DFT results

Calculations on Cd2Ag3 (Immm) with PET-OMat-S (machine-learned potential) yield a unit cell volume (10 atoms) of 191.0 Å³.

Calculations on TlAl7 (R-3m) with PET-MAD-S 1.6 (machine-learned potential) yield a conventional cell volume (hexagonal axes, 24 atoms) of 430.8 Å³.

With PBEsol, we obtain for CdZnS2 (Cm) a volume of the unit cell of 348.4 Å³ and a number of atoms in the cell of 16.

With PET-MAD-S 1.6+D3(BJ) (machine-learned potential), we obtain for CsK2At3 (P-3m1) a unit cell volume of 314.9 Å³ and a number of formula units Z of 1.